Simulation summary

Formula, Space group, System, Functional, Cubic forces at classical thermal displacements percent of harmonic
GaP₃O₉, P2₁/c, at 600 K, DFT (r2SCAN), 18